monazite-type SrSeO4 was studied in r²SCAN, where its unit cell volume (24 atoms) equals 349.7 Å³ and its volume per atom equals 14.57 Å³.
MgIrAs2Se6 in P2_1, No. 4 was studied in r2SCAN+rVV10, where its unit cell volume equals 1850 Å³ and its number of formula units Z equals 8.
BaTi(BO3)2 in R-3m was studied in r2SCAN+rVV10, where its unit cell volume (hexagonal axes) equals 353.4 Å³, its number of formula units Z equals 3 and its volume per atom equals 11.78 Å³.
Y2ScInN4 in I-4m2, No. 119 was studied in GGA-PBEsol, where its unit cell volume (16 atoms) equals 212.5 Å³.
Ti3C2 MXene in P63/mmc was studied in r²SCAN, where its unit cell volume (Z = 2) equals 123.0 Å³.
Within r²SCAN, Ga2S2Te in I41md is found to have a unit cell volume of 519.5 Å³, a number of formula units Z of 4 and a volume per atom of 25.97 Å³.
ZrPdSi in P-6m2, No. 187 was studied in GGA-PBEsol, where its unit cell volume (Z = 1) equals 48.87 Å³.
Within GGA-PBE, FeCoPd2 in I-4m2 is found to have a unit cell volume of 108.5 Å³ and a number of atoms in the cell of 8.
Within OFR2, TaMnCo4 in F-43m is found to have a unit cell volume of 286.6 Å³, a number of formula units Z of 4 and a volume per atom of 11.94 Å³.
Within GGA-PBE, PdCuSi3Ge in R3m, No. 160 is found to have a unit cell volume (hexagonal axes) of 294.1 Å³ and a number of atoms in the cell of 18.
Within r2SCAN+rVV10, Sn3O4 in P2_1/c, No. 14 is found to have a unit cell volume (Z = 2) of 226.0 Å³ and a volume per atom of 16.14 Å³.
Within rVV10, GeBi2Te4 in R-3m is found to have a unit cell volume (hexagonal axes) of 712.5 Å³ and a number of formula units Z of 3.
Within GGA-PBEsol, K4GaBr5 in I4 is found to have a unit cell volume of 679.8 Å³ and a number of formula units Z of 2.
O3-NaRhO2 in R-3m was studied in r²SCAN, where its unit cell volume (hexagonal axes) equals 128.9 Å³ and its number of formula units Z equals 3.
ordered GaP0.4As0.6 in R3m, No. 160 was studied in PET-OMAD-S+D3(BJ) (machine-learned potential), where its unit cell volume (hexagonal axes) equals 629.5 Å³, its number of atoms in the cell equals 30 and its volume per atom equals 20.98 Å³.
ReMoO6 in P42_12, No. 90 was studied in CHGNet 0.3.0 (machine-learned potential) (remark: doubtful), where its unit cell volume equals 222.4 Å³, its number of formula units Z equals 2 and its volume per atom equals 13.90 Å³.
Within PET-OMat-S (machine-learned potential), YRh3Sn2 in P6mm, No. 183 is found to have a unit cell volume of 120.7 Å³, a number of formula units Z of 1 and a volume per atom of 20.11 Å³.
Within MACE-MPA-0 (machine-learned potential), Lu2PN in P4/mmm, No. 123 is found to have a unit cell volume of 70.21 Å³ and a number of atoms in the cell of 4.
Within MACE-MPA-0 (machine-learned potential), Cd2STe in R3m is found to have a unit cell volume (hexagonal axes) of 375.4 Å³ and a number of atoms in the cell of 12.
Within GGA-PBEsol, PbSiGe2 in R3m is found to have a unit cell volume (hexagonal axes) of 312.6 Å³ and a number of formula units Z of 3.
BaCdCu4O6 in Pmm2, No. 25 was studied in GGA-PBEsol, where its unit cell volume equals 159.1 Å³, its number of atoms in the cell equals 12 and its volume per atom equals 13.26 Å³.
C15 ScIr2 in Fd-3m, No. 227 was studied in r2SCANh, where its unit cell volume (24 atoms) equals 395.8 Å³ and its volume per atom equals 16.49 Å³.
Cd2HgSeS2 in Imm2, No. 44 was studied in HSE06, where its unit cell volume equals 321.3 Å³ and its number of formula units Z equals 2.
Within optB86b-vdW, LaPd2As2 in I4/mmm is found to have a unit cell volume of 194.3 Å³, a number of formula units Z of 2 and a volume per atom of 19.43 Å³.
Sc3GaO in Pm-3m was studied in r²SCAN, where its unit cell volume (Z = 1) equals 81.55 Å³.
Within r²SCAN, BiInO2S in P4mm, No. 99 is found to have a unit cell volume of 91.98 Å³ and a number of atoms in the cell of 5.
K2AgBi in Cmcm, No. 63 was studied in r²SCAN, where its unit cell volume (Z = 4) equals 572.6 Å³.
beta-tin Ge in I4_1/amd, No. 141 was studied in GGA-PBE, where its unit cell volume (4 atoms) equals 78.95 Å³.
La2Pt3Ge in Pmm2, No. 25 was studied in r²SCAN, where its unit cell volume equals 136.0 Å³, its number of formula units Z equals 1 and its volume per atom equals 22.67 Å³.
Within PET-OMAD-S (machine-learned potential), Y2ScGaN4 in Cmmm, No. 65 is found to have a unit cell volume (16 atoms) of 202.1 Å³.
Within r²SCAN, SrWO2N in Pmma, No. 51 is found to have a unit cell volume of 125.7 Å³ and a number of atoms in the cell of 10.
In3GaN3As in Amm2 was studied in TPSS, where its unit cell volume equals 281.5 Å³ and its number of formula units Z equals 2.